Simulation summary

r²SCAN+rVV10 gives orthorhombic Ba3Zn in Cmcm, #63 a cell volume V (Z = 4) of 769.0 Å³.
r²SCAN+rVV10 predicts that trigonal MgCd5As2Cl6 in P-3m1, #164 has a unit-cell volume of 361.6 Å³ and a number of formula units Z of 1.
r²SCAN+rVV10 predicts that trigonal CrNbI6 in P-31m, #162 has a unit cell volume (8 atoms) of 290.9 Å³ and a volume per atom of 36.36 Å³.
PBE+D3(BJ) gives trigonal platinum(IV) sulfide (PtS2) in P-3m1, #164 a volume of the unit cell of 51.76 Å³ and a number of formula units Z of 1.
DFT (PBEsol) gives NiAs-type SnCu in P63/mmc, #194 a volume of the unit cell (Z = 2) of 73.13 Å³.
r2SCAN meta-GGA gives orthorhombic Li2CuBi in Cmcm, #63 a unit cell volume of 319.1 Å³ and a number of atoms in the cell of 16.
HSE06 hybrid DFT predicts that rhombohedral AgMn12Se12At in R3, #146 has a cell volume (hexagonal axes, 78 atoms) of 2076 Å³.
r2SCAN meta-GGA gives rhombohedral Pd7Pt6Cu19 in R-3m, #166 a unit cell volume (hexagonal axes, 96 atoms) of 1262 Å³ and a volume per atom of 13.15 Å³.
r2SCAN meta-GGA gives rhombohedral Ti2Co3Si2 in R3m, #160 a cell volume V (hexagonal axes) of 263.3 Å³ and a number of formula units Z of 3.
PET-OMat-S (machine-learned potential) gives MgPt2Ga in P63/mmc a unit cell volume of 137.1 Å³ and a number of formula units Z of 2.
rev-vdW-DF2 predicts that rhombohedral LiSr2Pt3 in R-3m, #166 has a cell volume V (hexagonal axes) of 356.0 Å³ and a number of formula units Z of 3.
r2SCAN meta-GGA gives K2WCl6 in Fm-3m a cell volume of 933.8 Å³, a number of atoms in the cell of 36 and a volume per atom of 25.94 Å³.
r2SCAN meta-GGA predicts that tetragonal Si2N in P42/mnm, #136 has a unit cell volume of 137.3 Å³, a number of formula units Z of 2 and a volume per atom of 22.88 Å³.
rVV10 gives monoclinic In4Se3S in P2/m, #10 a volume of the conventional unit cell of 480.1 Å³, a number of formula units Z of 2 and a volume per atom of 30.01 Å³.
DFT-LDA predicts that orthorhombic ordered AlP0.75As0.25 in Amm2, #38 has a unit cell volume (16 atoms) of 331.3 Å³.
r2SCAN meta-GGA predicts that NaBaAgSnS4 in I-4 has a cell volume of 414.9 Å³ and a number of atoms in the cell of 16.
DFT (PBEsol) predicts that monoclinic ordered Mg0.5Zn0.5Te0.25S0.75 in Cm, #8 has a unit cell volume of 367.4 Å³, a number of atoms in the cell of 16 and a volume per atom of 22.96 Å³.
PET-OMAD-S+D3(BJ) (machine-learned potential) predicts that monoclinic ordered AlSb0.75As0.25 in P21, #4 has a unit cell volume of 383.2 Å³, a number of atoms in the cell of 16 and a volume per atom of 23.95 Å³.
DFT (PBE) gives rhombohedral CrTiN2 in R-3m, #166 a unit-cell volume (hexagonal axes) of 110.0 Å³ and a number of formula units Z of 3.
PW91 gives trigonal GaAl2 in P-3m1, #164 a unit cell volume (Z = 1) of 51.89 Å³.
vdW-DF-cx gives tetragonal MgCu2In in P4/mmm, #123 a unit-cell volume (Z = 1) of 63.94 Å³.
r²SCANh predicts that thoreaulite (SnTa2O6) has a volume of the unit cell (36 atoms) of 470.2 Å³ and a volume per atom of 13.06 Å³.
r²SCAN+U gives triclinic KMn2O4 in P-1, #2 a cell volume of 94.57 Å³ and a number of formula units Z of 1.
r²SCAN+D3(BJ)-ATM predicts that orthorhombic VPdGeSi in Pmn21, #31 has a unit cell volume of 116.2 Å³, a number of formula units Z of 2 and a volume per atom of 14.53 Å³.